DFT results

1. Au2Ca [Imma, no. 74]: r2SCAN reflectance trough wavelength 740 nm, dip reflectance 40 %
2. LaCuOTe (lanthanum copper oxytelluride) [P4/nmm, no. 129]: TASK theoretical min. direct gap minus E_g (TASK mGGA) 0.00 eV
3. AlLa4LiO8 [Cmmm, no. 65]: r2SCAN DOS effective mass m_d* of the conduction band 0.57 m₀, effective density of states in the conduction band at 300 K 1.1e+19 cm⁻³, splitting between the lowest and second-lowest conduction bands 1.57 eV, hole effective mass 2.1 m₀, density-of-states mass m_d* for holes 5.5 m₀, effective DOS N_v (T = 300 K) 3.2e+20 cm⁻³
4. C6H8N2O2 [P21/c, no. 14]: r²SCAN+D3(BJ) maximum first-shell C–neighbour separation r_max 1.476 Å
5. Ir3Ge2 [Cmcm, no. 63]: r2SCAN nearest-neighbour Ir–Ge distance 2.45 Å
6. Sn2MgLa [I-42m, no. 121]: r2SCAN (remark: metallic, and in good metals electrons carry most of the heat) bulk-to-shear modulus ratio 1.54, longitudinal sound velocity v_L 4.21 km/s, speed of sound (transverse waves) 2.48 km/s, mean sound velocity v_m 2.75 km/s, T_D 272 K, minimum lattice thermal conductivity κ_min 0.56 W/(m K)
7. Y6La2Ca [P-1, no. 2]: r2SCAN worst-axis ρ_0λ 71.7 ×10⁻¹⁶ Ω m²
8. AgPd2Fe [R3m, no. 160]: r2SCAN perceptual lightness L* 80, a* (CIELAB colour) 1, b* (CIELAB color) 4, C* 4
9. C12H28Cl2CuN4O10 [P-1, no. 2]: r²SCAN+rVV10 shifted to the HSE06 gap absorption threshold for vertical transitions at α = 1 μm⁻¹ 4.69 eV, theoretical offset of the absorption onset above the band gap 1.04 eV, absorption threshold for vertical transitions at α = 10 μm⁻¹ 5.25 eV, absorption coefficient at 589 nm from direct transitions 0.00 per μm, ideal solar cell efficiency for a 0.5 μm thick absorber with direct absorption only 0.0 %
10. Pb2InTaO6 [C2/m]: r2SCAN 6s-projected electron count per Pb site in the occupied bands 1.9, DOS-weighted average of E − E_VBM over occupied Pb 6s states -5.59 eV, 6p-projected electron count per Pb site in the occupied bands 0.8, DOS-weighted average of E − E_VBM over occupied Pb 6p states -3.16 eV, 5s-projected electron count per In site in the occupied bands 0.5, DOS-weighted average of E − E_VBM over occupied In 5s states -5.75 eV
11. Zr2SiAsS2 [P-4m2, no. 115]: r2SCAN Zr 4d projected DOS at the Fermi level (states/eV per Zr atom) 0.59, Si 3p projected DOS at the Fermi level (states/eV per Si atom) 0.14, As 4s projected DOS at the Fermi level (states/eV per As atom) 0.054, As 4p projected DOS at the Fermi level (states/eV per As atom) 0.089, S 3p projected DOS at the Fermi level (states/eV per S atom) 0.083
12. SnMgTe [F-43m, no. 216]: PET-MAD-S 1.6 (machine-learned potential) volume 31.8 A^3/atom
13. A15 IrV3: LDA (VWN) theoretical VBM–CBM gap 0.00 eV [experiment: band gap = 0 eV (A15, a metal, no gap)]
14. CaLi2GeBr6 [C2/c, no. 15]: r²SCAN+rVV10 shifted to the HSE06 gap zero-frequency electronic refractive index 1.93, high-frequency dielectric constant ε_∞ 3.71, real refractive index (589 nm) 1.99, long-wavelength birefringence 0.039, Δn(589 nm) 0.049, Abbe number (ν_d) 20
15. Ni2Ge (dinickel germanide) [Pnma, no. 62], at 300 kelvin: r2SCAN frequency at 50% cumulative lattice thermal conductivity for 100 nm grains 81 cm⁻¹, frequency at 90% cumulative lattice thermal conductivity for 100 nm grains 191 cm⁻¹
16. YGe2TaO8 [I-4m2]: r²SCAN + SOC energy separation of the spin-split valence bands 0.00 meV, spin splitting of the conduction band 17 meV, conduction band spin splitting parameter α_c 0.22 eV Å
17. RuHfInO6 [P42nm, no. 102]: r2SCAN 5s-projected electron count per In site in the occupied bands 0.5, DOS-weighted average of E − E_VBM over occupied In 5s states -5.52 eV, 5p-projected electron count per In site in the occupied bands 0.7, DOS-weighted average of E − E_VBM over occupied In 5p states -3.96 eV, 5d-projected electron count per Hf site in the occupied bands 1.6, DOS-weighted average of E − E_VBM over occupied Hf 5d states -3.74 eV
18. Al2Zr6P [P-62m, no. 189]: r2SCAN volume 20.5 A^3/atom
19. InAuBa6 [R-3, no. 148]: r2SCAN shear modulus G 5.5 GPa, Young's modulus 14.2 GPa, Poisson ratio (ν) 0.29, ρ 4.07 g/cm3, bulk modulus (K) 11.4 GPa, universal anisotropy index A^U 0.42
20. Sr4MnCuO6 [C2/m]: r2SCAN maximum phonon frequency at Γ (simulation cell) 564.0 cm⁻¹, largest local spin magnetic moment μ_spin 2.922 Bohr magnetons, mixing enthalpy with respect to Immm Sr2CuO3 and Immm Sr2MnO3 -5.129 meV per atom
21. Cu2Pt9Mn [P4/mmm, no. 123]: r2SCAN enthalpy of formation -0.26 eV atom⁻¹
22. SnIrMnTi [F-43m, no. 216]: LDA volume 14.2 A^3/atom
23. α-silicon nitride, yttrium-for-silicon substitution, direct coordinates 0.08 0.51 0, Wyckoff symbol 6c: HSE06 ε(+2/+1) − E_v 0.29 eV, E_c − ε(+2/+1) 5.85 eV, ε(+1/0) − E_v 0.36 eV, E_c − ε(+1/0) 5.78 eV, ε(0/-1) − E_v 1.48 eV, E_c − ε(0/-1) 4.66 eV
24. AuZr4AsO2 [P-6m2, no. 187]: MACE-MPA-0 (machine-learned potential) frequency of the lowest Γ-point optical mode (negative values denote imaginary frequencies) 65.53 cm⁻¹